DFT results

With r2SCAN meta-GGA, we obtain for YTa3O9 (space group P21/m) a magnetic moment of 0.00 μB per formula unit.
Calculations on B27-TiB with r2SCAN meta-GGA yield a net moment per formula unit of 0.00 μB.
With vdW-DF, we obtain for NaMnO₂ (space group P1̄, triclinic) a net moment per formula unit of 0.00 μB.
Calculations on Cs₂Pd₃Te₄ (space group Fmmm, orthorhombic) with r2SCAN+rVV10 yield a magnetic moment per formula unit of 0.00 μB.
Calculations on NbW4TiC6 (space group P-6m2) with PBEsol+SOC yield a total spin moment of 0.49 μB per formula unit.
Calculations on FeCo4Pd5PtCu (space group Pm) with r2SCAN+rVV10 (remark: another spin order may be lower) yield a magnetic moment of 13.58 μB per formula unit.
Calculations on Ag3TaO4 (space group C2/c) with r2SCAN meta-GGA yield a net magnetic moment of 0.00 μB per formula unit.
Calculations on Ca₂Co₂GaC (space group Immm, orthorhombic) with r2SCAN meta-GGA yield a total magnetic moment of 0.00 μB per formula unit.
With r2SCAN meta-GGA, we obtain for Co₃TeSe₂ (space group Pmmn, orthorhombic) a net moment per formula unit of 0.00 μB.
Calculations on Li₃SbS₄ (space group Pmn2₁, orthorhombic) with HSE06+D3 yield a net moment per formula unit of 0.00 μB.
With rev-vdW-DF2, we obtain for HfTiVS₆ (space group P312, trigonal) (remark: another spin order may be lower) a total magnetic moment of 1.01 μB/formula unit.
Calculations on Rh₂Sn (space group P6₃/mmc, hexagonal) with r2SCAN meta-GGA yield a net magnetic moment per formula unit of 0.00 μB.